First-principles data

When Cmcm ScSi(010) on Imm2 Cu2SnTe3(010), fit 4 is calculated with r²SCAN+rVV10, the work of interfacial separation is 1.11 J/m2, the minimum atom–atom distance between film and substrate is 2.33 Å and the contact potential V<sub>c</sub> is -1.93 eV. We ran r²SCAN+rVV10 on CoSi<sub>2</sub>(111) on top of Cu(111) and found that its work of interfacial separation is 3.15 J/m2, its minimum atom–atom distance between film and substrate is 2.20 Å and its contact potential V<sub>c</sub> is 0.30 eV. We ran r²SCAN+rVV10 on tetragonal GeO<sub>2</sub>(101) on top of SrWO<sub>4</sub>(101) and found that its work of interfacial separation is 0.610 J/m2, its minimum atom–atom distance between film and substrate is 1.91 Å and its potential step due to the interface dipole is 1.51 eV. We ran r²SCAN+rVV10 on FeGa<sub>3</sub>(111) on top of MgB<sub>4</sub>(100) and found that its work of interfacial separation is 1.81 J/m2 and its minimum atom–atom distance between film and substrate is 2.05 Å. When ZnTe(110) on top of ScNiBi(110) is calculated with r²SCAN+rVV10, the work of interfacial separation is 1.56 J/m2, the minimum atom–atom distance between film and substrate is 2.57 Å and the potential step due to the interface dipole is -0.0108 eV. When Fd-3m Ge(111) on P42/nmc HfO2(101), fit 2 is calculated with r²SCAN+rVV10, the work of interfacial separation is 0.909 J/m2, the minimum atom–atom distance between film and substrate is 1.93 Å and the potential step due to the interface dipole is 1.53 eV. We ran r²SCAN+rVV10 on Cmcm ZrSi(010) on I4/mmm Ba2ZnN2(001) (remark: this method failed a lab check: work of separation) and found that its work of interfacial separation is 0.86 J/m2. We ran r²SCAN+rVV10 on V<sub>2</sub>O<sub>5</sub>(001) on top of cubic ZrO<sub>2</sub>(111) and found that its work of interfacial separation is 0.456 J/m2, its minimum atom–atom distance between film and substrate is 2.34 Å and its potential step due to the interface dipole is 0.138 eV. When CaTiO<sub>3</sub>(001) on top of ThO<sub>2</sub>(110) is calculated with r²SCAN+rVV10, the work of interfacial separation is 1.30 J/m2, the minimum atom–atom distance between film and substrate is 2.34 Å and the potential step due to the interface dipole is 0.347 eV. When Nb<sub>3</sub>B<sub>2</sub>(100) on top of PtSi(101) is calculated with r²SCAN+rVV10, the work of interfacial separation is 3.76 J/m2, the minimum atom–atom distance between film and substrate is 2.07 Å and the contact potential V<sub>c</sub> is -1.19 eV. When I4/mmm WSi2(101) on Fm-3m CrN(100) is calculated with r²SCAN+rVV10 (remark: this method failed a lab check: work of separation), the work of interfacial separation is 2.17 J/m2. We ran r²SCAN+rVV10 on LiCl(100) on top of BaZrO<sub>3</sub>(100) and found that its work of interfacial separation is 0.753 J/m2, its minimum atom–atom distance between film and substrate is 1.86 Å and its potential step due to the interface dipole is 2.81 eV. When CaMg<sub>2</sub>Sb<sub>2</sub>(10-11) on top of TaVO<sub>5</sub>(100) is calculated with r²SCAN+rVV10, the work of interfacial separation is 0.61 J/m2 and the minimum atom–atom distance between film and substrate is 1.97 Å. We ran r²SCAN+rVV10 on InP(110) on top of LaSF(101), lattice match 4 and found that its work of interfacial separation is 0.672 J/m2, its minimum atom–atom distance between film and substrate is 2.39 Å and its potential step due to the interface dipole is 0.200 eV. We ran r²SCAN+rVV10 on WP<sub>2</sub>(111) on top of Sb<sub>2</sub>Se<sub>3</sub>(100) (remark: this method failed a lab check: work of separation) and found that its work of interfacial separation is 0.911 J/m2. When MgO(100) on top of Cs<sub>2</sub>O(10-14), lattice match 3 is calculated with r²SCAN+rVV10, the work of interfacial separation is 0.595 J/m2, the minimum atom–atom distance between film and substrate is 2.07 Å and the potential step due to the interface dipole is 2.46 eV.